First-principles data

We ran r²SCAN on Li3PS4 (space group Pna21) and found that its unit cell volume (Z = 4) is 650.6 Å³ and its volume per atom is 20.33 Å³.

We ran revPBE+D3(BJ) on Cs₂FCl (space group R3̄m) and found that its unit cell volume (hexagonal axes, 12 atoms) is 430.1 Å³.

When BaMgSbF (space group P4/nmm) is calculated with HSE, the unit cell volume (Z = 2) is 208.8 Å³.

We ran PET-OMat-S (machine-learned potential) on Al₄SbAs₂P (space group P4̄2m) and found that its unit cell volume is 195.2 Å³ and its number of formula units Z is 1.

When AgSnF6 (space group P-1) is calculated with DFT-LDA, the unit cell volume (8 atoms) is 106.9 Å³.

When GeSe2 (space group P-3m1) is calculated with r2SCAN+rVV10, the unit cell volume is 69.01 Å³, the number of formula units Z is 1 and the volume per atom is 23.00 Å³.

We ran SCAN on InB3N4 (space group P-43m) and found that its unit cell volume (8 atoms) is 64.27 Å³.

When K2NiF4-type Ba₂ZrO₄ is calculated with r²SCAN, the unit cell volume is 237.3 Å³ and the number of formula units Z is 2.

When LaAgSb2 (space group P4/nmm) is calculated with GGA-PBE, the unit cell volume (Z = 2) is 215.3 Å³.

When CuSc₂O₄ (space group P2₁/c) is calculated with r²SCAN, the unit cell volume is 320.9 Å³ and the number of atoms in the cell is 28.

When InGaSe2 (space group R3m) is calculated with MACE-MPA-0+D3(BJ) (machine-learned potential), the unit cell volume (hexagonal axes) is 325.1 Å³, the number of formula units Z is 3 and the volume per atom is 27.09 Å³.

We ran rigid-ion Morse (force field) on Mn2CoO3 (space group Immm) and found that its unit cell volume is 125.7 Å³ and its number of atoms in the cell is 12.

When PdInNiSn₂ (space group P3m1) is calculated with HISS, the unit cell volume (Z = 1) is 95.55 Å³.

When NaGeO₂F (space group Pna2₁) is calculated with r²SCAN, the unit cell volume (Z = 4) is 209.0 Å³ and the volume per atom is 10.45 Å³.

When Ni₄TiSi₃ (space group Cmm2) is calculated with GGA-PBEsol, the unit cell volume (Z = 2) is 186.0 Å³.

When Ag₂ZrIn (space group Fm3̄m) is calculated with r²SCAN, the unit cell volume (Z = 4) is 308.6 Å³ and the volume per atom is 19.29 Å³.

When Hf5ZrN6 (space group P-62m) is calculated with CHGNet 0.3.0 (machine-learned potential), the unit cell volume is 141.1 Å³, the number of formula units Z is 1 and the volume per atom is 11.76 Å³.

We ran r2SCAN+rVV10 on ZrSnSe4 (space group P2/m) and found that its unit cell volume (6 atoms) is 156.8 Å³.

When cubic Na₃SbSe₄ is calculated with DFT-LDA, the unit cell volume (Z = 2) is 389.6 Å³.

We ran SevenNet-l3i5 (machine-learned potential) on Sr₆SnSiO₂ (space group P4/mmm) and found that its unit cell volume is 269.7 Å³ and its number of formula units Z is 1.

When O'3-NaNiO₂ is calculated with GGA-PBEsol, the unit cell volume (Z = 2) is 78.26 Å³ and the volume per atom is 9.783 Å³.

We ran GGA-PBEsol on HfZr2WO8 (space group P-4m2) and found that its unit cell volume (12 atoms) is 127.5 Å³.

We ran r²SCAN on GdYIr3Ga (space group R3m) and found that its unit cell volume (hexagonal axes, Z = 3) is 322.9 Å³.

We ran rSCAN on InSn (space group P3m1) and found that its unit cell volume (4 atoms) is 107.3 Å³.

When V₄Fe₄Ir₅ (space group I4/m) is calculated with r²SCAN, the unit cell volume is 348.1 Å³ and the number of formula units Z is 2.

We ran GGA-PBEsol on BaIrRhSi₂ (space group I4̄m2) and found that its unit cell volume (Z = 2) is 196.5 Å³.

When Ba₃Al₂ (space group P3̄m1) is calculated with GGA-PBEsol, the unit cell volume (5 atoms) is 197.3 Å³.

When Sc₅B₆C₆ (space group P3̄1m) is calculated with GGA-PBE, the unit cell volume is 157.1 Å³ and the number of formula units Z is 1.

We ran HSE on HfZr₂Ni₄Ge₂Si₂ (space group Immm) and found that its unit cell volume is 316.5 Å³ and its number of formula units Z is 2.

When SnSiO₄ (space group C2/c) is calculated with GGA-PBEsol, the unit cell volume is 431.9 Å³, the number of formula units Z is 4 and the volume per atom is 18.00 Å³.

When Mg₂SiN₃ (space group Cmc2₁) is calculated with r²SCAN, the unit cell volume is 273.8 Å³, the number of formula units Z is 4 and the volume per atom is 11.41 Å³.

We ran GGA-PBE on Ni3Si (space group Pm-3m) and found that its unit cell volume is 43.10 Å³ and its number of formula units Z is 1.